- Ag$_{2}$GaBSe$_{4}$ in I-4, tetragonal: r²SCAN net magnetic moment 0.00 μB/formula unit
- NiTi$_{7}$O$_{16}$ in P2/c, monoclinic: r²SCAN magnetic moment 0.00 μB/formula unit
- MnNi4Be2Ga in P4/nmm: r²SCAN (remark: the magnetic order is undecided) total magnetic moment 0.00 μB per formula unit
- CuHf in Pm-3m, cubic: DFT-LDA (remark: doubtful) total magnetic moment 0.00 μB per formula unit
- AgZn$_{2}$(AsO$_{4}$)$_{2}$ in P-1, triclinic: r²SCAN net moment 0.00 μB/formula unit
- Sc$_{2}$IrCo in Fm-3m, cubic: GGA-PBEsol net moment 0.22 μB/formula unit
- YZr$_{2}$Nb$_{2}$Fe$_{8}$ in P6/mmm, hexagonal: r²SCAN (remark: the magnetic order is undecided) total spin moment per formula unit 0.00 μB
- Cr$_{4}$Se$_{3}$S$_{3}$ in Cmc2$_{1}$, orthorhombic: r2SCAN+rVV10 net moment per formula unit 0.00 μB
- FeIr$_{2}$Ni in P4/mmm, tetragonal: GGA-PBEsol (remark: other calculations of this phase find no net moment) total magnetic moment per formula unit 3.39 μB
- CrSnO4F2 in C2/m: r2SCAN+rVV10 net magnetic moment 0.00 μB per formula unit
- Sc$_{2}$MnS$_{3}$ in Immm, orthorhombic: revPBE (remark: not the ground state) total magnetic moment per formula unit 4.1 μB
- PbHf7O15 in P21: r²SCAN magnetic moment 0.00 μB per formula unit
- LiPtGa$_{2}$ in Fm-3m, cubic: r²SCAN magnetic moment 0.00 μB/formula unit
- NdGaGe in P-6m2, hexagonal: r²SCAN (remark: not the ground state) net magnetic moment 3.50 μB/formula unit
- Ti$_{5}$Ru$_{3}$ in Im-3m, cubic: vdW-DF magnetic moment 0.00 μB/formula unit
- CsMn$_{4}$F$_{12}$ in R3, rhombohedral: GGA-PBE total spin moment per formula unit 17.0 μB